First-principles data

Within r2SCAN+rVV10, a Pb(110)/KZnF3(110) junction is found to have a shortest film–substrate distance of 2.60 Å and an interface dipole of -0.118 eV.

Within r2SCAN+rVV10, a Nb2Se(001)/Ge2As2Te5(0001) junction is found to have a shortest film–substrate distance of 2.91 Å and an interface dipole of -0.60 eV.

a NbC(100)/CdTe(110) junction was studied in r2SCAN+rVV10, where its shortest film–substrate distance equals 2.47 Å and its interface dipole equals -0.73 eV.

Within r2SCAN+rVV10, a MoP(0001)/trigonal SiO2(10-10) junction is found to have a shortest film–substrate distance of 1.96 Å.